crystal, symmetry, case, theory, remark, result
VZrSe4, "P2/m, #10", "double counting: fixed, kelvin: 600", "PBEsol+DMFT at 600 K with a fixed double counting, paramagnetic", -, "paramagnet's gap by DMFT 0.0 eV; mass enhancement by DMFT 2.0; electronic heat capacity coefficient γ by DMFT, per formula unit 27.8 mJ/(mol K²); paramagnet's largest lasting local moment along one axis by DMFT 1.1 μB; largest instantaneous local moment along one axis by DMFT 2.04 μB"
AuLiCl2, "R-3m, #166", -, "r2SCAN+D4, harmonic", -, "lowest optical phonon at Γ (negative if imaginary) by r2SCAN 90 cm⁻¹; highest phonon at Γ without the LO shift by r2SCAN 344 cm⁻¹; lowest phonon among the waves that double the cell (negative if imaginary) by r2SCAN 16 cm⁻¹; most imaginary phonon (negative, or 0 if there is none) by r2SCAN 0 cm⁻¹; top of the phonon spectrum by r2SCAN 402 cm⁻¹; mean phonon frequency by r2SCAN 180 cm⁻¹"
CsCl-type AlRu, -, -, DFT-r2SCAN, -, "resistivity times mean free path, ρλ (along c) 5.625 10⁻¹⁶ Ω m²"
Cs2KLuF6, Fm-3m, -, r2SCAN+rVV10, -, theoretical least direct gap 6.29 eV
BiCs3Cl6, "P21/c, #14", -, r2SCAN+rVV10, -, magnetic moment 0.00 μB per atom
Ni3Co3Cu2, "P-4m2, #115", -, DFT-PBEsol, -, density 9.372 g/cm³; mean distance to the nearest neighbour 2.460 Å; lattice constant a 3.490 Å; lattice constant c 6.984 Å; mean distance from the Cu site to its 12 nearest neighbours 2.468 Å
GeSiC2, "P-4m2, #115", +2% biaxial strain in the (100) plane, DFT-PBEsol, -, volume 11.5 Å³ per atom
GaScN2, "P3m1, #156", -1% biaxial strain in the (0001) plane, DFT-r2SCAN, doubtful, hole mass (harmonic mean over directions) 2.699 m_e